| formula | symmetry | functional | energy above hull (E_hull) [meV per atom] | E_coh [eV atom⁻¹] | calculated density [g/cm³] |
|---|---|---|---|---|---|
| RbRuS2O8 | #12 | DFT (r2SCAN) | 0.0 | 4.47 | 3.64 |